First-principles data

crystal & symmetry & theory & result \\
\hline
Ru7IrO16 & Immm, orthorhombic & r2SCAN & modulus of elasticity in shear 108 GPa; tensile modulus 286 GPa; negative ratio of transverse to axial strain 0.32; mass density 7.62 g cm⁻³; bulk modulus of elasticity 261 GPa; universal anisotropy factor AU 3.0 \\
Ba4Zn3Si & Pmm2, orthorhombic & r2SCAN & modulus of elasticity in shear 10.2 GPa; tensile modulus 26.8 GPa; negative ratio of transverse to axial strain 0.32; mass density 4.75 g cm⁻³; bulk modulus of elasticity 23.7 GPa; universal anisotropy factor AU 0.66 \\
Y2Hf2Sn2N & I4/mmm & r2SCAN & modulus of elasticity in shear 53.0 GPa; tensile modulus 136 GPa; negative ratio of transverse to axial strain 0.28; mass density 8.45 g cm⁻³; bulk modulus of elasticity 103 GPa; universal anisotropy factor AU 0.46 \\
antiperovskite Sr3SbN & - & r2SCAN+rVV10 & modulus of elasticity in shear 42.9 GPa; tensile modulus 101 GPa; negative ratio of transverse to axial strain 0.18; mass density 4.81 g cm⁻³; bulk modulus of elasticity 51.9 GPa; universal anisotropy factor AU 0.02 \\
La2GeP & Cmcm & r2SCAN+rVV10 & modulus of elasticity in shear 40.8 GPa; tensile modulus 103 GPa; negative ratio of transverse to axial strain 0.26; mass density 5.76 g cm⁻³; bulk modulus of elasticity 71.6 GPa; universal anisotropy factor AU 0.77 \\
NiTa2O6 & P42/mnm & r2SCAN & modulus of elasticity in shear 95 GPa; tensile modulus 247 GPa \\
GaAlTeO6 & P42nm & r2SCAN & modulus of elasticity in shear 130 GPa; tensile modulus 325 GPa; negative ratio of transverse to axial strain 0.26; mass density 5.92 g cm⁻³; bulk modulus of elasticity 219 GPa; universal anisotropy factor AU 0.86 \\
Ba2LuCu3O6 & P4/mmm, tetragonal & r2SCAN & modulus of elasticity in shear 48.0 GPa; tensile modulus 125 GPa; negative ratio of transverse to axial strain 0.30; mass density 7.02 g cm⁻³; bulk modulus of elasticity 96.8 GPa; universal anisotropy factor AU 1.7 \\